According to MS2, manganese metasilicate clinopyroxene has a volume of the conventional unit cell of 462.0 Å³, a number of atoms in the cell of 40 and a volume per atom of 11.55 Å³.
According to PET-OMAD-S+D3(BJ) (machine-learned potential), GaB5N4P2 [Cm] has a volume of the unit cell of 292.0 Å³, a number of formula units Z of 2 and a volume per atom of 12.17 Å³.